Computed values

| Compound | Space group | Functional | Remark | Result |
|---|---|---|---|---|
| Ir3RhCo6 | P3m1, trigonal | DFT-HSE06 | doubtful: the cell isn't fully relaxed | cell volume (Z = 1) 130.1 Å³ |
| ZrS2 | P2_1/c, monoclinic | GFN1-xTB (tight binding) | - | unit-cell volume (Z = 4) 253.1 Å³ |
| In2Ga4Te5Se | Cm, monoclinic | PET-OMAD-S+D3(BJ) (machine-learned potential) | - | unit-cell volume (Z = 2) 678.6 Å³ |
| KBiF6 | R-3, rhombohedral | DFT-HSE06 | - | volume of the conventional unit cell (hexagonal axes, 24 atoms) 406.9 Å³; volume per atom 16.95 Å³ |